ZrSiO4 (zirconium orthosilicate) in I41/amd, temperature: 300, grain: 20, mass of: Si, mass: 74.9; Boltzmann equation in r2SCAN, with Si's mass set to 74.9; mean LTC at 300 K and 20 nm grain size from BTE calculations with the r2SCAN meta-GGA after changing one element's atomic mass: 7.55 W/mK